DFT results

With r2SCAN meta-GGA, we obtain for Sc3SnN (Pm-3m) a mass per unit volume of 5.06 g/cm^3, an energy above the convex hull of competing phases of -10 meV/atom, an E_coh per atom of 5.32 eV atom⁻¹ and a density of states at the Fermi level of 0.57 per eV per atom.
Calculations on ZnPt2RhO6 (Cmmm) with r2SCAN meta-GGA yield a mass per unit volume of 9.78 g/cm^3, an E_coh per atom of 4.39 eV atom⁻¹ and a density of states at the Fermi level of 0.338 per eV per atom.
Calculations on trigonal Ba2MgF6 (P-3m1) with r2SCAN meta-GGA yield a mass per unit volume of 5.34 g/cm^3, an energy above the convex hull of competing phases of 7 meV/atom and an E_coh per atom of 5.30 eV atom⁻¹.
Calculations on Be12C3N4 (R3) with r2SCAN meta-GGA yield a mass per unit volume of 2.57 g/cm^3 and an E_coh per atom of 5.29 eV atom⁻¹.
Calculations on orthorhombic V4NiB4H (Imm2) with r2SCAN meta-GGA yield a mass per unit volume of 6.01 g/cm^3, an energy above the convex hull of competing phases of 47 meV/atom, an E_coh per atom of 5.73 eV atom⁻¹ and a density of states at the Fermi level of 0.38 per eV per atom.
With r2SCAN meta-GGA, we obtain for rhombohedral PbSiO3 (R-3) a mass per unit volume of 5.65 g/cm^3, an energy above the convex hull of competing phases of 21 meV/atom and an E_coh per atom of 5.55 eV atom⁻¹. Experimentally, PbSiO3 (alamosite, monoclinic, P2/c) has a density of 6.49 g/cm³.
With r2SCAN meta-GGA, we obtain for tetragonal Fe2IrSi (P4/nmm) a mass per unit volume of 11.43 g/cm^3, an E_coh per atom of 5.68 eV atom⁻¹ and a density of states at the Fermi level of 0.247 per eV per atom.
Calculations on orthorhombic Ba2BiSbAs (Imm2) with r2SCAN meta-GGA yield a mass per unit volume of 6.51 g/cm^3, an energy above the convex hull of competing phases of 39 meV/atom, an E_coh per atom of 3.36 eV atom⁻¹ and a density of states at the Fermi level of 0.41 per eV per atom.
Calculations on K2MoO4 (I41/a) with r2SCAN meta-GGA yield a mass per unit volume of 2.75 g/cm^3, an energy above the convex hull of competing phases of 131 meV/atom and an E_coh per atom of 4.82 eV atom⁻¹. Experiment gives K2MoO4 (monoclinic, C2/m) a density of 3.105 g/cm³ (X-ray powder diffraction).
With r2SCAN+rVV10, we obtain for rhombohedral Ca2SbCl (R-3m) a mass per unit volume of 3.35 g/cm^3, an energy above the convex hull of competing phases of 129 meV/atom and an E_coh per atom of 3.87 eV atom⁻¹.
Calculations on tetragonal Cs2Te (P42/mnm) with r2SCAN+rVV10 yield a mass per unit volume of 3.09 g/cm^3, an energy above the convex hull of competing phases of 169 meV/atom and an E_coh per atom of 2.44 eV atom⁻¹. As measured, Cs2Te (Pnma) has a density of 4.3 g/cm³ (pycnometric).
Calculations on CaCu3Sn4O12 (Im-3) with r2SCAN meta-GGA yield a mass per unit volume of 6.62 g/cm^3, an energy above the convex hull of competing phases of 30 meV/atom and an E_coh per atom of 4.71 eV atom⁻¹.